## GeO₂ (Ama2)
r²SCAN results
C11: 87.1 GPa
C12: 21.9 GPa
C13: 8.1 GPa
C22: 55.6 GPa
C23: 14.3 GPa
C33: 52.3 GPa

## Fe₂ErSi₂ (I4/mmm), +1% equibiaxial strain in (001)
PBEsol+SOC results
maximum atom-resolved spin moment: 2.451 μ_B
maximum absolute local orbital moment: 3.287 μ_B

## RuTlCsF₆ (Imm2)
r²SCAN results
average on-site plus induced spin moment μ_s per Ru: 2 μ_B

## CoZrHfAs (P2₁/m)
r²SCAN results
d ln M/d ln V: 5.03
bulk modulus B: 142 GPa

## Fe₂NiI₆Br₂ (P3̄)
HSE results
maximum magnitude of the atomic-sphere moment μ(Fe): 3.80 μ_B
maximum magnitude of the atomic-sphere moment μ(Ni): 1.50 μ_B
maximum magnitude of the atomic-sphere moment μ(Br): 0.18 μ_B

## BiPtSb (P2₁3)
r²SCAN results
rigidity modulus: 47 GPa
elastic modulus (E): 123 GPa

## Sn5S6 (C2/m)
r²SCAN+rVV10 results
formation enthalpy: -0.4 eV/atom

## Ta₄SiC₂Sb (P6̄m2)
LDA results
formation enthalpy: -0.5 eV/atom